Calculated properties

Formula, Space group, Method, Formation enthalpy [eV/atom]
Cs2RbInBi2, Ibam, r2SCAN+rVV10, -0.54
GaCr3VSe8, R3m, r2SCAN, -0.82